{"compound": "ilmenite-type ZnGeO3", "method": "PBE0", "unit cell volume (hexagonal axes, Z = 6) [Å³]": 296.1}
{"compound": "full-Heusler Fe2TiSi", "method": "r2SCAN meta-GGA", "unit cell volume [Å³]": 179.8, "number of formula units Z": 4}
{"compound": "YbNi2As2", "space_group": "I4/mmm", "method": "MS-B86bl", "unit cell volume [Å³]": 159.0, "number of formula units Z": 2}
{"compound": "YAuTe2", "space_group": "P-42_1m", "method": "r²SCAN+rVV10", "unit cell volume [Å³]": 226.2, "number of formula units Z": 2}
{"compound": "Ta5NbC6", "space_group": "Pmmm", "method": "DFT (PBE)", "unit cell volume (Z = 1) [Å³]": 134.8}
{"compound": "TiNbS3Se", "space_group": "P3m1", "method": "DFT-LDA", "unit cell volume (Z = 1) [Å³]": 111.6, "volume per atom [Å³]": 18.60}
{"compound": "YThMo2N6", "space_group": "Imm2", "method": "r2SCAN meta-GGA", "unit cell volume [Å³]": 242.6, "number of atoms in the cell": 20}
{"compound": "Sr5In4Sn", "space_group": "P4/mmm", "method": "r2SCAN meta-GGA", "unit cell volume (10 atoms) [Å³]": 333.7, "volume per atom [Å³]": 33.37}